Compound  Symmetry  Functional  Result
PuCuBaTe3  Cmcm  r2SCAN+rVV10  unit-cell volume 762.2 Å³; number of atoms in the cell 24
SrBa2C6F5  P63/mmc  r2SCAN meta-GGA  unit cell volume 370.2 Å³; number of formula units Z 2; volume per atom 13.22 Å³
Mg5SrTe6  C2/m  MACE-MPA-0 (machine-learned potential)  cell volume (24 atoms) 685.3 Å³
BiSbS3  R3m  r2SCAN+D4  cell volume V (hexagonal axes) 380.3 Å³; number of formula units Z 3
magnesium silicon nitride (MgSiN2)  R-3m  PET-MAD-S 1.6 (machine-learned potential)  unit cell volume (hexagonal axes, Z = 3) 100.4 Å³
Nd2S3  Pnma  r2SCAN+rVV10  unit cell volume 472.6 Å³; number of atoms in the cell 20
PdGeTe4  P2/m  r2SCAN+rVV10  volume of the unit cell 153.2 Å³; number of formula units Z 1
LaCaNO  R3m  PET-OMat-S (machine-learned potential)  conventional cell volume (hexagonal axes, Z = 3) 201.5 Å³; volume per atom 16.79 Å³
Nd2O2(O2)  C2/m  r2SCAN meta-GGA  volume of the conventional unit cell (12 atoms) 175.0 Å³; volume per atom 14.58 Å³
Al5Ti3  Pmmm  r2SCAN meta-GGA  cell volume V 126.7 Å³; number of formula units Z 1
CdHg2Zn3Te6  Pmm2  PET-OMat-S+D3(BJ) (machine-learned potential)  unit-cell volume 377.4 Å³; number of formula units Z 1
PdCaO3  P63/mmc  HSE06 hybrid DFT  unit cell volume (Z = 2) 126.6 Å³
Cu2MgP2O8  P-1  r2SCAN+U  unit cell volume 279.8 Å³; number of formula units Z 2; volume per atom 10.76 Å³
Al2Cd3ZnSrBaSi2  P1  HSE06 hybrid DFT  cell volume 232.6 Å³; number of formula units Z 1
Ra2TeF2  P-3m1  r2SCANh  unit cell volume 315.3 Å³; number of formula units Z 2
MAX-phase AlTi2N  -  MACE-MPA-0 (machine-learned potential)  unit cell volume 105.5 Å³; number of atoms in the cell 8; volume per atom 13.19 Å³
YPdP  P63/mmc  vdW-DF2  unit cell volume (Z = 2) 123.2 Å³
La4Cu6MnS10  P-1  r2SCAN meta-GGA  unit cell volume 406.4 Å³; number of atoms in the cell 21
Li2SrBaP2  P-3m1  MS-PBEl  cell volume 145.3 Å³; number of atoms in the cell 6
Al6SiP  Fm-3m  r2SCAN meta-GGA  conventional cell volume (32 atoms) 495.4 Å³
molybdenum diphosphide (MoP2)  P6/mmm  PET-OMat-S (machine-learned potential)  unit cell volume 41.74 Å³; number of formula units Z 1
UOs2SiC  Cmcm  r2SCAN meta-GGA  volume of the conventional unit cell (20 atoms) 306.2 Å³; volume per atom 15.31 Å³
Al2Ni2TaGe  I4/mmm  r2SCAN meta-GGA  volume of the unit cell (Z = 4) 319.5 Å³
Co3WTi4  P4/mmm  EAM (force field)  volume of the conventional unit cell (8 atoms) 119.5 Å³
NbMo4PtAl2  Pm  HSEsol+SOC  unit cell volume (Z = 1) 120.5 Å³; volume per atom 15.06 Å³
Zr6CO2  P-31m  vdW-DF2  cell volume (9 atoms) 156.2 Å³
Al2AgCuBr8  C2  mBEEF  volume of the conventional unit cell 800.2 Å³; number of atoms in the cell 24
MgCN3H3  P63/m  HSE06 hybrid DFT  unit cell volume 126.7 Å³; number of atoms in the cell 16
Cs3NbO6  P2  r2SCAN meta-GGA  volume of the unit cell (20 atoms) 446.0 Å³
WAs  Pnma  SevenNet-l3i5 (machine-learned potential)  conventional cell volume 132.9 Å³; number of atoms in the cell 8; volume per atom 16.61 Å³
BaK2HfSe3S  P1  MACE-MPA-0 (machine-learned potential)  volume of the unit cell 271.9 Å³; number of formula units Z 1
CuNi2  I4/mmm  SevenNet-0 (machine-learned potential)  unit cell volume (Z = 2) 79.71 Å³; volume per atom 13.29 Å³